DFT results

MoPZr (P-62m)
functional: r²SCAN
percentage change in lattice constant a for a volume change of 1%: 0.32
Δc/c0 in percent at a ΔV/V0 of 1%: 0.36

CuAu-ordered Ga2AsP (P-4m2)
functional: r²SCAN
percentage change in lattice constant a for a volume change of 1%: 0.34
Δc/c0 in percent at a ΔV/V0 of 1%: 0.33

ordered Sn0.125Ge0.875Te (R3m)
functional: r²SCAN+rVV10
percentage change in lattice constant a for a volume change of 1%: 0.17
Δc/c0 in percent at a ΔV/V0 of 1%: 0.67

BiS3Sb (Pnma)
functional: r²SCAN+rVV10
percentage change in lattice constant a for a volume change of 1%: 0.62
percent change in lattice parameter b per 1% change in volume: 0.12
Δc/c0 in percent at a ΔV/V0 of 1%: 0.25